Computed values

According to r²SCAN, KTlBa5Nb8O26 in C2/m has a magnetic moment of 0.00 μB/formula unit.